First-principles data

* FrFePO₄·6H₂O in Imm2: HSE06 maximum absolute site-projected moment within Fe spheres 3.52 μ_B
* Rb₂AgCl₃F in Immm: HSE06 maximum absolute site-projected moment within Ag spheres 0.44 μ_B, maximum absolute site-projected moment within F spheres 0.17 μ_B, maximum absolute site-projected moment within Cl spheres 0.13 μ_B
* Li₂BaIrCl₈ in P-1: HSE06 maximum absolute site-projected moment within Ir spheres 0.55 μ_B
* V₄O₇F₅ in P1: HSE06 maximum absolute site-projected moment within V spheres 0.66 μ_B, maximum absolute site-projected moment within O spheres 0.10 μ_B
* PaH₂I₂ in R-3m: HSE06 maximum absolute site-projected moment within Pa spheres 0.75 μ_B
* FeRe₂O₈ in C2/m: HSE06 maximum absolute site-projected moment within Fe spheres 3.48 μ_B
* ZnCoF₆ in P-31c: HSE06 maximum absolute site-projected moment within Co spheres 0.93 μ_B
* FeOF₃ in P-1: HSE06 maximum absolute site-projected moment within Fe spheres 4.11 μ_B, maximum absolute site-projected moment within O spheres 0.56 μ_B, maximum absolute site-projected moment within F spheres 0.17 μ_B
* Sr₂Mn(OH)₆ in P2₁/c: HSE06 maximum absolute site-projected moment within Mn spheres 4.21 μ_B
* CuGaF₅ in Immm: HSE06 maximum absolute site-projected moment within Cu spheres 0.83 μ_B
* wesselsite (SrCuSi₄O₁₀): HSE06 maximum absolute site-projected moment within Cu spheres 0.77 μ_B
* Li₃FeV(PO₄)₂F₂ in P-1: HSE06 maximum absolute site-projected moment within Fe spheres 3.48 μ_B, maximum absolute site-projected moment within V spheres 1.55 μ_B